PtNi₅ intermetallic in C2/m, #12; DFT-PBEsol; magnetic moment: 3.58 μB/formula unit
KCoV₂O₇ (potassium cobalt vanadium oxide) in P2/c, #13; PBE+U; magnetic moment: 0.00 μB/formula unit
Ca₃N₂ (calcium nitride) in P4̄c2, #116; DFT-r2SCAN; magnetic moment: 0.00 μB/formula unit
PdPtF₆ (palladium platinum fluoride) in R3̄, #148; DFT-r2SCAN; magnetic moment: 2.0 μB/formula unit